First-principles data

crystal, space group, theory, result
Fr3VBr6, "R-3c, no. 167", r²SCAN+U+rVV10, V spin moment magnitude (with SOC) 1.86 μ_B; net spin magnetisation including spin-orbit coupling 2.00 μB per formula unit
AcNpPO2, "Cmcm, no. 63", r2SCAN meta-GGA, Np spin moment magnitude (with SOC) 2.25 μ_B; net spin magnetisation including spin-orbit coupling 2.85 μB per formula unit